Computed values

With r²SCAN, we obtain for AlDyGe (Cmcm, no. 63) a density of states at the Fermi energy of 0.26 per eV per atom.

With r²SCAN, we obtain for CuLaAsP (Imm2, no. 44) a density of states at the Fermi energy of 0.20 per eV per atom.

Calculations on NiTa2Se4S2 (C2/m, no. 12) with r²SCAN+rVV10 yield a density of states at the Fermi energy of 0.16 per eV per atom.

With r²SCAN, we obtain for Mg16Al13 (R3m) a density of states at the Fermi energy of 0.33 per eV per atom.

With r²SCAN, we obtain for double perovskite ReYBa2O6 a density of states at the Fermi energy of 0.40 per eV per atom.

With r²SCAN, we obtain for AuPtCaSb2 (P21/m, no. 11) a density of states at the Fermi energy of 0.26 per eV per atom.

With r²SCAN, we obtain for Pd5Ge (C2/m, no. 12) a density of states at the Fermi energy of 0.48 per eV per atom.

With r²SCAN, we obtain for Pd31Si12 (P321, no. 150) a density of states at the Fermi energy of 0.40 per eV per atom.

With r²SCAN, we obtain for Sc4Zr2Sn3N3 (C2/c) a density of states at the Fermi energy of 0.32 per eV per atom.

With r²SCAN, we obtain for Zn4Ni15Ge (P4/mmm, no. 123) a density of states at the Fermi energy of 0.63 per eV per atom.

With r²SCAN+U, we obtain for Mo3Sr4O10 (Immm, no. 71) a density of states at the Fermi energy of 0.12 per eV per atom.

Calculations on TiNbNi (Fmmm) with r²SCAN yield a density of states at the Fermi energy of 0.86 per eV per atom.

With r²SCAN, we obtain for Pt4MgSc3 (P4/mmm, no. 123) a density of states at the Fermi energy of 0.49 per eV per atom.

Calculations on Co11Mn4Ge5 (R-3m, no. 166) with r²SCAN yield a density of states at the Fermi energy of 0.37 per eV per atom.

Calculations on GaPd3Sr3 (C2/m, no. 12) with r²SCAN yield a density of states at the Fermi energy of 0.42 per eV per atom.

With r²SCAN, we obtain for NiRhAu2 (P4mm) a density of states at the Fermi energy of 0.62 per eV per atom.

With r²SCAN, we obtain for CoY6S4 (Cmcm, no. 63) a density of states at the Fermi energy of 0.42 per eV per atom.

With r²SCAN, we obtain for SrMgAl2 (Cmcm) a density of states at the Fermi energy of 0.39 per eV per atom.

Calculations on Zr8C2O (C2/m, no. 12) with r²SCAN yield a density of states at the Fermi energy of 0.48 per eV per atom.

Calculations on Bi3Sr4Ba2O2 (I4/mmm, no. 139) with r²SCAN+rVV10 yield a density of states at the Fermi energy of 0.49 per eV per atom.

Calculations on PdLaSr2 (P4/nmm, no. 129) with r²SCAN yield a density of states at the Fermi energy of 0.72 per eV per atom.

With r²SCAN, we obtain for Ti4FeCu (P4/mmm) a density of states at the Fermi energy of 0.57 per eV per atom.

With r²SCAN, we obtain for Sr2Mg12Pd7 (P-6) a density of states at the Fermi energy of 0.32 per eV per atom.

Calculations on SnLa2SrO (P4/mmm, no. 123) with r²SCAN+rVV10 yield a density of states at the Fermi energy of 0.67 per eV per atom.